scheelite-type KTcO4 by r2SCAN+rVV10 → unit cell volume (24 atoms) 389.3 Å³
CsAgCoF6 (space group C2/c) by r2SCANh → unit-cell volume 599.0 Å³, number of formula units Z 4
Be6CdHgSe8 (beryllium cadmium mercury selenide) (space group F-43m) by MACE-MPA-0 (machine-learned potential) → unit cell volume 1313 Å³, number of atoms in the cell 64
Cs8BaTi2O9 (cesium barium titanium oxide) (space group P-1) by r2SCAN meta-GGA → unit-cell volume (Z = 2) 1013 Å³
tetragonal BaMoO4 by PBE0 → cell volume 403.9 Å³, number of atoms in the cell 24, volume per atom 16.83 Å³
Fe3PtP4 (iron platinum phosphide) (space group Pm) by r2SCAN meta-GGA → conventional cell volume 97.36 Å³, number of formula units Z 1
rutile CrO2 (space group P42/mnm) by revPBE → unit cell volume 58.80 Å³, number of formula units Z 2
SiAsSe (space group C2/m) by r2SCAN+rVV10 → cell volume V 291.8 Å³, number of formula units Z 4, volume per atom 24.32 Å³
Ba2H2Br3Cl (space group Pm) by DFT (PBEsol) → cell volume (Z = 1) 213.8 Å³, volume per atom 26.72 Å³
Na2Mn2S3 (sodium manganese sulfide) (space group C2/c) by r2SCAN+rVV10 → volume of the unit cell (56 atoms) 1160 Å³
Li2ZrMoO6 (space group R-3) by DFT-LDA → cell volume (hexagonal axes, 30 atoms) 313.9 Å³
MgCd3SeTe3 (space group Cm) by r2SCAN meta-GGA → volume of the unit cell 531.4 Å³, number of formula units Z 2
PbLa10S16 (lead lanthanum sulfide) (space group P-4) by r2SCAN meta-GGA → volume of the unit cell (Z = 1) 676.1 Å³
PbGe3Se2Te2 (space group C2/m) by DFT (PBEsol) → unit cell volume 406.3 Å³, number of atoms in the cell 16
In2AlAsSb2 (space group P3m1) by N12 → cell volume V 365.0 Å³, number of formula units Z 2, volume per atom 30.41 Å³
Ra3Bi2FeO9 (radium bismuth iron oxide) (space group P-3m1) by r2SCAN+U → unit cell volume (Z = 1) 231.6 Å³